When PaAsSe (P4/nmm, tetragonal) is calculated with AM05 (remark: doubtful), the volume of the conventional unit cell is 127.8 Å³ and the number of formula units Z is 2.

When aluminum tin oxide (Al2SnO5) (Cmcm, orthorhombic) is calculated with MACE-MPA-0 (machine-learned potential), the volume of the conventional unit cell is 361.1 Å³ and the number of formula units Z is 4.

We ran r2SCAN on Y3AsS2 (P-3m1, trigonal) and found that its volume of the conventional unit cell (Z = 1) is 133.8 Å³.

When MgSnSb2O8 (C2/m) is calculated with MACE-MPA-0+D3(BJ) (machine-learned potential), the volume of the conventional unit cell is 323.6 Å³ and the number of formula units Z is 2.

We ran PBEsol on Mg3SSe2 (Immm) and found that its volume of the conventional unit cell (Z = 2) is 231.0 Å³.

When hafnium tantalum carbide (HfTaC2) (P4/mmm, tetragonal) is calculated with r2SCAN, the volume of the conventional unit cell (Z = 1) is 46.85 Å³ and the volume per atom is 11.71 Å³.

When Al2In2PAs3 (Amm2) is calculated with PW91, the volume of the conventional unit cell is 406.9 Å³ and the number of atoms in the cell is 16.

When Ta2V2WMo (P4mm) is calculated with HSE06, the volume of the conventional unit cell (6 atoms) is 93.22 Å³.

When CaBaF2Cl2 (R-3m, rhombohedral) is calculated with PET-MAD-S 1.6 (machine-learned potential), the volume of the conventional unit cell (hexagonal axes) is 427.3 Å³, the number of atoms in the cell is 18 and the volume per atom is 23.74 Å³.

When YAl2C2 (P63/mmc) is calculated with r2SCAN, the volume of the conventional unit cell (Z = 2) is 128.9 Å³ and the volume per atom is 12.89 Å³.

When strontium hafnium tin oxide (Sr3HfSnO7) (I4mm, tetragonal) is calculated with PBEsol, the volume of the conventional unit cell is 344.2 Å³, the number of atoms in the cell is 24 and the volume per atom is 14.34 Å³.

When Na3LuY2P6S18 (P2_1, monoclinic) is calculated with r2SCAN+rVV10, the volume of the conventional unit cell (60 atoms) is 1277 Å³.

When Ba3Zr2O9 (Cmc2_1, orthorhombic) is calculated with r2SCAN+rVV10, the volume of the conventional unit cell is 848.4 Å³ and the number of formula units Z is 4.

We ran r2SCAN on intermetallic Ti6TaRh5 (P4/mmm, tetragonal) and found that its volume of the conventional unit cell (12 atoms) is 181.9 Å³.

When Ba3AsPO2Se6 (P3m1) is calculated with MACE-MPA-0 (machine-learned potential), the volume of the conventional unit cell is 379.7 Å³ and the number of formula units Z is 1.

When indium americium telluride (In2AmTe4) (Cccm, orthorhombic) is calculated with r2SCAN+rVV10, the volume of the conventional unit cell is 958.2 Å³, the number of formula units Z is 4 and the volume per atom is 34.22 Å³.

We ran r2SCAN+U+rVV10 on strontium manganese fluoride (SrMn2F6) (Pnma, orthorhombic) and found that its volume of the conventional unit cell (Z = 4) is 510.1 Å³.

When barium rhodium bismuth oxide (BaRhBiO6) (P-31c, trigonal) is calculated with PBEsol, the volume of the conventional unit cell (18 atoms) is 288.9 Å³ and the volume per atom is 16.05 Å³.

When titanium palladium platinum germanide (Ti4PdPt3Ge4) (P-43m, cubic) is calculated with PET-MAD-S 1.6 (machine-learned potential), the volume of the conventional unit cell (12 atoms) is 209.7 Å³ and the volume per atom is 17.47 Å³.

When tungsten aluminum fluoride (WAlF6) (Fm-3m, cubic) is calculated with PBEsol, the volume of the conventional unit cell (Z = 4) is 456.0 Å³ and the volume per atom is 14.25 Å³.

We ran SevenNet-l3i5 (machine-learned potential) on Cd2Mn2SSe3 (R3m, rhombohedral) (remark: not the ground state) and found that its volume of the conventional unit cell (hexagonal axes) is 512.0 Å³, its number of formula units Z is 3 and its volume per atom is 21.33 Å³.

When intermetallic Nb6InSn (Pm-3, cubic) is calculated with SevenNet-l3i5 (machine-learned potential), the volume of the conventional unit cell is 152.3 Å³ and the number of formula units Z is 1.

When Mg2CrSO8 (Amm2) is calculated with PBEsol, the volume of the conventional unit cell (24 atoms) is 277.9 Å³ and the volume per atom is 11.58 Å³.

We ran r2SCAN on strontium lead telluride (SrPb5Te6) (C2/m, monoclinic) and found that its volume of the conventional unit cell is 851.8 Å³ and its number of formula units Z is 2.